A hole trapped by its own lattice distortion in CuYCaTeSe2 (Cmcm) was studied in r2SCAN+rVV10 (remark: no self-trapped carrier was found), where its self-trapping energy E_ST equals 0.00 eV.
A self-trapped electron in Li3TlTiS4 (P-43m) was studied in r2SCAN+rVV10, where its self-trapping energy E_ST equals 0.10 eV, its level position below the CBM equals 0.45 eV and its structural distortion energy ΔE_dist equals 0.35 eV.
Within r2SCAN, electron self-trapping in MgNa2Si5O12 pyroxene (remark: the carrier may be free) is found to have a self-trapping energy E_ST of 0.61 eV, a level position below the CBM of 3.89 eV, a structural distortion energy ΔE_dist of 3.28 eV and a hopping barrier of 0.61 eV.
Electron self-trapping in K6Si2O7 (P21/c) was studied in r2SCAN (remark: no self-trapped carrier was found), where its self-trapping energy E_ST equals 0.00 eV.
A hole trapped by its own lattice distortion in InAuS (P21/c) was studied in r2SCAN (remark: no self-trapped carrier was found), where its self-trapping energy E_ST equals 0.00 eV.
Within r2SCAN+rVV10, electron self-trapping in Sb2F7 (P21/m) is found to have a self-trapping energy E_ST of 1.79 eV, a level position below the CBM of 3.64 eV, a structural distortion energy ΔE_dist of 1.85 eV and a hopping barrier of 0.64 eV.
Within r2SCAN, electron self-trapping in fischesserite (AuAg3Se2) (remark: no self-trapped carrier was found) is found to have a self-trapping energy E_ST of 0.00 eV.
Electron self-trapping in Cd2B2O5 (P-1) was studied in r2SCAN (remark: no self-trapped carrier was found), where its self-trapping energy E_ST equals 0.00 eV.
Within r2SCAN, a self-trapped hole in Ba3CaSi2 (Ibam) (remark: no self-trapped carrier was found) is found to have a self-trapping energy E_ST of 0.00 eV.
Electron self-trapping in C6H7NO2S (Pc) was studied in r2SCAN+rVV10, where its self-trapping energy E_ST equals 0.43 eV, its level position below the CBM equals 1.06 eV, its structural distortion energy ΔE_dist equals 0.63 eV and its hopping barrier equals 0.13 eV.
A self-trapped electron in Bi3ScO6 (R-3) was studied in r2SCAN, where its self-trapping energy E_ST equals 0.30 eV, its level position below the CBM equals 1.66 eV and its structural distortion energy ΔE_dist equals 1.36 eV.
Within r2SCAN, electron self-trapping in PbAs2O6 (P-31m) is found to have a self-trapping energy E_ST of 0.31 eV, a level position below the CBM of 1.90 eV, a structural distortion energy ΔE_dist of 1.59 eV and a hopping barrier of 0.31 eV.
A hole trapped by its own lattice distortion in SnMgCu2S4 (I-42m) was studied in r2SCAN (remark: no self-trapped carrier was found), where its self-trapping energy E_ST equals 0.00 eV.